{"compound": "orthorhombic Ir2Si", "space_group": "Pnma", "method": "DFT-r2SCAN", "superconducting gap Δ [meV]": 0.12, "London length λL [nm]": 73, "coherence length [nm]": 410, "electronic specific heat coefficient γ including electron-phonon enhancement [mJ/(K² mol of formula units)]": 4.5, "total DOS at the Fermi level (both spins) [per eV per atom]": 0.44, "ħω_p [eV]": 3.3}